Calculated properties

Calculations on rocksalt SrPo with optB88-vdW yield a volume of the unit cell (8 atoms) of 320.6 Å³. With PET-OMat-S (machine-learned potential), we obtain for orthorhombic Sc₂CoNiZn₂ intermetallic [Pmma, no. 51] a volume of the unit cell of 181.3 Å³ and a number of atoms in the cell of 12. With PBE+D3(BJ), we obtain for hexagonal molybdenum tin sulfide MoSnS₄ [P6̄m2, no. 187] a volume of the unit cell of 116.6 Å³, a number of formula units Z of 1 and a volume per atom of 19.43 Å³. Calculations on trigonal indium aluminum arsenide In₂AlAs₃ [P3m1, no. 156] with PET-OMAD-S (machine-learned potential) yield a volume of the unit cell (6 atoms) of 158.3 Å³ and a volume per atom of 26.39 Å³. Calculations on TaNi2Si2 [I4/mmm] with PBEsol yield a volume of the unit cell of 125.9 Å³ and a number of formula units Z of 2. Calculations on orthorhombic CuCd₂ intermetallic [Fddd, no. 70] with r²SCAN yield a volume of the unit cell (Z = 16) of 861.1 Å³. Calculations on orthorhombic Hf₂Ti₃SiCN₃ [Imm2, no. 44] with PET-OMAD-S (machine-learned potential) yield a volume of the unit cell of 253.4 Å³ and a number of formula units Z of 2. With PBEsol, we obtain for BiSbSTe2 [Cm] a volume of the unit cell (20 atoms) of 598.4 Å³.